Calculated properties

| formula | symmetry | theory | ratio of the lowest phonon gap's upper edge to its lower (1 if there is no gap) by r2SCAN | zero-point energy by r2SCAN [meV per atom] | vibrational entropy at 298 K by r2SCAN [J/(mol K)] |
|---|---|---|---|---|---|
| Mg2ScSn | P4/mmm, tetragonal | r²SCAN, harmonic | 1 | 33.1 | 126.0 |
| Ti2CN | R-3m | r²SCAN, harmonic | 1.1 | 78.6 | 54.8 |
| AgAs2Ga2InS2 | Pmc2_1, orthorhombic | r²SCAN, harmonic | 1.06 | 32.7 | 280.8 |
| BaLi2S2 | I4/mmm, tetragonal | r²SCAN+rVV10, harmonic | 1.14 | 45.5 | 136.0 |